Computed values

With r²SCAN, we obtain for Ta4Ru5Sn in P4/mmm, No. 123 a net spin moment (with spin-orbit coupling) of 2.35 μB per formula unit.
Calculations on La6IrIn2 in P-62m with r²SCAN yield a net spin moment (with spin-orbit coupling) of 0.91 μB per formula unit.
With r²SCAN, we obtain for CaLa3Ir in P-1 a net spin moment (with spin-orbit coupling) of 0.47 μB per formula unit.
With r²SCAN, we obtain for BaMgIrIn2 in P4/mmm a net spin moment (with spin-orbit coupling) of 0.52 μB per formula unit.
Calculations on Hg2Ga2Br7 in Cm, No. 8 with r²SCAN+rVV10 yield a net spin moment (with spin-orbit coupling) of 0.64 μB per formula unit.
Calculations on Ba5Pt2Sn in I4/mcm, No. 140 with r²SCAN yield a net spin moment (with spin-orbit coupling) of 0.25 μB per formula unit.
With r²SCAN, we obtain for Hf3ZrN3 in I-43m, No. 217 a net spin moment (with spin-orbit coupling) of 0.26 μB per formula unit.
Calculations on Ba6AuAs in P-31c, No. 163 with r²SCAN yield a net spin moment (with spin-orbit coupling) of 0.22 μB per formula unit.
With r²SCAN, we obtain for Ni6SnSi in P4/mmm a net spin moment (with spin-orbit coupling) of 0.25 μB per formula unit.
Calculations on Ce2Ir7 in R-3m, No. 166 with r²SCAN yield a net spin moment (with spin-orbit coupling) of 0.22 μB per formula unit.
Calculations on HfNbNi14 in P4/mmm, No. 123 with r²SCAN yield a net spin moment (with spin-orbit coupling) of 5.51 μB per formula unit.